{"formula": "a-Si0.8B0.2OxNy (N/(N+O) = 0.4)", "xc": "r2SCAN+rVV10", "remark": "a learned potential made the glass", "vibrational entropy at 300 K [k_B per atom]": 1.38, "zero-point energy [meV/atom]": 113}
{"formula": "B10Co72Fe18 metallic glass", "xc": "r2SCAN", "remark": "a learned potential made the glass", "vibrational entropy at 300 K [k_B per atom]": 3.33, "zero-point energy [meV/atom]": 42.0}
{"formula": "a-Ta0.42Hf0.39Al0.19O2.115", "xc": "r2SCAN+rVV10", "remark": "a learned potential made the glass", "vibrational entropy at 300 K [k_B per atom]": 2.32, "zero-point energy [meV/atom]": 73.3}
{"formula": "a-Ge29S19Se22Si30", "xc": "r2SCAN+rVV10", "remark": "a learned potential made the glass", "vibrational entropy at 300 K [k_B per atom]": 3.69, "zero-point energy [meV/atom]": 42.4}
{"formula": "B14Fe79Si7 metallic glass", "xc": "r2SCAN", "remark": "a learned potential made the glass", "vibrational entropy at 300 K [k_B per atom]": 3.08, "zero-point energy [meV/atom]": 47.0}
{"formula": "a-Zr0.77Al0.23O1.885", "xc": "r2SCAN+rVV10", "remark": "a learned potential made the glass", "vibrational entropy at 300 K [k_B per atom]": 2.10, "zero-point energy [meV/atom]": 72.9}
{"formula": "a-Si0.54Mg0.4B0.06O1.57", "xc": "r2SCAN+rVV10", "remark": "a learned potential made the glass", "vibrational entropy at 300 K [k_B per atom]": 1.78, "zero-point energy [meV/atom]": 95.6}
{"formula": "a-Ta0.39Al0.37Zr0.24O2.01", "xc": "r2SCAN+rVV10", "remark": "a learned potential made the glass", "vibrational entropy at 300 K [k_B per atom]": 2.12, "zero-point energy [meV/atom]": 77.3}
{"formula": "a-Si0.95Mg0.05OxNy (N/(N+O) = 0.16)", "xc": "r2SCAN+rVV10", "remark": "a learned potential made the glass; the cells have voids", "vibrational entropy at 300 K [k_B per atom]": 1.58, "zero-point energy [meV/atom]": 105}
{"formula": "amorphous Zr40Cu35Al15Ni10", "xc": "r2SCAN", "remark": "a learned potential made the glass", "vibrational entropy at 300 K [k_B per atom]": 4.15, "zero-point energy [meV/atom]": 30.8}
{"formula": "a-C0.67Si0.22H0.11 (2.117 g/cc)", "xc": "r2SCAN+rVV10", "remark": "a learned potential made the glass", "vibrational entropy at 300 K [k_B per atom]": 1.085, "zero-point energy [meV/atom]": 148}
{"formula": "amorphous Si42Ge27Te31", "xc": "r2SCAN+rVV10", "remark": "a learned potential made the glass", "vibrational entropy at 300 K [k_B per atom]": 4.05, "zero-point energy [meV/atom]": 38.1}
{"formula": "a-Al0.59Ti0.29Hf0.12O1.705", "xc": "r2SCAN+rVV10", "remark": "a learned potential made the glass", "vibrational entropy at 300 K [k_B per atom]": 1.83, "zero-point energy [meV/atom]": 83.1}
{"formula": "a-Al0.66Mg0.22Zr0.12O1.45", "xc": "r2SCAN+rVV10", "remark": "a learned potential made the glass", "vibrational entropy at 300 K [k_B per atom]": 1.76, "zero-point energy [meV/atom]": 84.7}
{"formula": "B24Nb8Ta39Ti29 metallic glass", "xc": "r2SCAN", "remark": "a learned potential made the glass", "vibrational entropy at 300 K [k_B per atom]": 3.43, "zero-point energy [meV/atom]": 46.1}
{"formula": "Co34Ni55Ta11 metallic glass", "xc": "r2SCAN", "remark": "a learned potential made the glass; some cells are partly ordered", "vibrational entropy at 300 K [k_B per atom]": 3.73, "zero-point energy [meV/atom]": 35.1}